{"compound": "VMoSi4", "space_group": "Cmme", "method": "BEEF-vdW", "cell volume (24 atoms) [Å³]": 315.7}
{"compound": "Rb₂KBa₂W₂O₁₂As", "space_group": "No. 2", "method": "r2SCAN meta-GGA", "unit cell volume [Å³]": 827.6, "number of formula units Z": 2}
{"compound": "Gd₂SiO", "space_group": "No. 166", "method": "r2SCAN meta-GGA", "cell volume (hexagonal axes) [Å³]": 234.0, "number of atoms in the cell": 12}
{"compound": "calcium titanium tin oxide (Ca₂TiSnO₆)", "space_group": "No. 25", "method": "PET-OMAD-S (machine-learned potential)", "conventional cell volume (10 atoms) [Å³]": 125.3, "volume per atom [Å³]": 12.53}
{"compound": "indium gallium selenide (InGaSe)", "space_group": "No. 63", "method": "r²SCAN+rVV10", "cell volume (Z = 4) [Å³]": 299.0}
{"compound": "scandium fluoride (ScF₃)", "space_group": "No. 221", "method": "AM05", "unit cell volume [Å³]": 65.52, "number of formula units Z": 1, "volume per atom [Å³]": 16.38}
{"compound": "YAuCuSi2", "space_group": "I-4m2", "method": "r²SCAN-L", "unit-cell volume (Z = 2) [Å³]": 170.9}
{"compound": "Mn₃Li₃CN₂", "space_group": "No. 129", "method": "r2SCAN meta-GGA", "unit cell volume [Å³]": 184.3, "number of atoms in the cell": 18, "volume per atom [Å³]": 10.24}
{"compound": "Mn₂SiN", "space_group": "No. 194", "method": "r2SCAN meta-GGA", "conventional cell volume [Å³]": 90.24, "number of atoms in the cell": 8}
{"compound": "CdNaPO₄", "space_group": "No. 82", "method": "DFT-LDA", "conventional cell volume [Å³]": 207.0, "number of formula units Z": 2}
{"compound": "Ti3ZnC2", "space_group": "P63/mmc", "method": "LAK", "volume of the conventional unit cell (12 atoms) [Å³]": 155.3}
{"compound": "CuPd₂ intermetallic", "space_group": "No. 139", "method": "BEEF-vdW", "unit cell volume [Å³]": 88.02, "number of atoms in the cell": 6, "volume per atom [Å³]": 14.67}